Calculated properties

Formula & Symmetry & Functional & Computed band gap [eV] \\
\hline
C$_{36}$H$_{28}$N$_{2}$NiO$_{2}$ & P$\bar{1}$ & r²SCAN+rVV10 & 1.72 \\
CeCu3Cr4O12 & Im-3 & DFT-HSE06 & 0.71 \\